First-principles data

trigonal BaLaCu2Bi2 (P-3m1) | HSE06 | volume of the unit cell: 171.4 Å³ | number of atoms in the cell: 6
monoclinic selenious anhydride (C2/c) | BEEF-vdW | volume of the unit cell (Z = 4): 206.7 Å³
monoclinic Ag2Al (Cm) | r2SCAN | unit cell volume: 199.0 Å³ | number of atoms in the cell: 12 | volume per atom: 16.58 Å³
trigonal Hf3MoSe5Te3 (P3m1) | r2SCAN+rVV10 | unit cell volume: 309.5 Å³ | number of atoms in the cell: 12
tetragonal RuRh2Be (P4/mmm) | r2SCAN | unit cell volume: 48.28 Å³ | number of formula units Z: 1
monoclinic HfNb2C2 (C2/m) | optB88-vdW | unit-cell volume (Z = 2): 140.0 Å³
tetragonal Sc2HfIn (P4/mmm) | PBEsol | volume of the conventional unit cell (Z = 1): 87.93 Å³
monoclinic yttrium disulfide (P21/c) | r2SCAN | unit cell volume: 242.5 Å³ | number of formula units Z: 4 | volume per atom: 20.21 Å³